Computed values

Task: estimate the r²SCAN result for Mg5In4 [P63/mcm].
Answer: electrons outside the atoms per formula unit 0.02

Task: estimate the r²SCAN result for Al3 Ba2 Mg9 [C2/c].
Answer: electrons outside the atoms per formula unit 0.72

Task: estimate the r²SCAN result for Al1 Y5 [Cmmm].
Answer: electrons outside the atoms per formula unit 0.42

Q: What does r²SCAN give for Ca10Pt7Si3 [P63/mcm]?
A: The electrons outside the atoms per formula unit is 0.03.